## Mg2Pd2TeSeO12 (space group #5)
MACE-MPA-0 (machine-learned potential) results
volume of the unit cell (Z = 2): 412.7 Å³

## Tl2S (space group P31m)
r2SCAN+rVV10 results
volume of the unit cell (Z = 3): 260.5 Å³

## Sr2SnTiO6 (space group P4/mmm)
DFT (PBEsol) results
volume of the unit cell (10 atoms): 126.2 Å³

## Ti3V8CrB4C8 (space group #38)
r2SCAN meta-GGA results
volume of the unit cell: 446.9 Å³
number of formula units Z: 2

## Mo2MnNi2Al10 (space group #8)
DFT (PBE) results
volume of the unit cell: 446.7 Å³
number of atoms in the cell: 30

## CdZn4Se5 (space group #119)
r2SCAN meta-GGA results
volume of the unit cell: 477.4 Å³
number of atoms in the cell: 20

## LaAuAl (space group #187)
rSCAN results
volume of the unit cell: 72.75 Å³
number of formula units Z: 1

## Ru2ZnSi (space group P4/mmm)
DFT (PBEsol) results
volume of the unit cell: 51.05 Å³
number of atoms in the cell: 4

## dhcp La
r2SCAN0 results
volume of the unit cell (4 atoms): 158.0 Å³
volume per atom: 39.50 Å³

## MgCuGaTe3 (space group #8)
PET-OMat-S+D3(BJ) (machine-learned potential) results
volume of the unit cell: 346.6 Å³
number of formula units Z: 2

## TiFeCoSi (space group #216)
BEEF-vdW results
volume of the unit cell (16 atoms): 187.5 Å³

## NaYF4 (space group #143)
DFT (PBE) results
volume of the unit cell: 225.9 Å³
number of formula units Z: 3

## GaAl3N2As2 (space group #156)
r2SCAN+SOC results
volume of the unit cell (8 atoms): 130.3 Å³

## LiPtAl2 (space group #225)
PET-OMAD-S (machine-learned potential) results
volume of the unit cell (16 atoms): 220.0 Å³

## CH2Br2 (space group #15)
r2SCAN+D3(BJ) results
volume of the unit cell: 726.3 Å³
number of formula units Z: 8

## LiAlO2 (space group #123)
PBE+D3 results
volume of the unit cell (4 atoms): 30.52 Å³
volume per atom: 7.631 Å³

## Cs2MgC2O6 (space group R-3m)
vdW-DF3-opt2 results
volume of the unit cell (hexagonal axes, 33 atoms): 494.6 Å³

## RbClF (space group #139)
r2SCAN+D4 results
volume of the unit cell (12 atoms): 293.2 Å³

## Te-I
DFT (PBEsol) results
volume of the unit cell: 96.15 Å³
number of atoms in the cell: 3

## InGa2AlSb4 (space group #160)
MACE-MPA-0 (machine-learned potential) results
volume of the unit cell (hexagonal axes): 1504 Å³
number of formula units Z: 6
volume per atom: 31.34 Å³

## Zr3TiBi2P2 (space group P3m1)
r2SCAN meta-GGA results
volume of the unit cell: 169.5 Å³
number of atoms in the cell: 8
volume per atom: 21.19 Å³

## Mg2AgGaS4 (space group #42)
HSE06 hybrid DFT results
volume of the unit cell: 709.4 Å³
number of formula units Z: 4

## BaLaPt2Zn2 (space group P-3m1)
BLYP results
volume of the unit cell (Z = 1): 156.6 Å³

## Ti4CdAg (space group #59)
MACE-MPA-0 (machine-learned potential) results
volume of the unit cell: 213.6 Å³
number of formula units Z: 2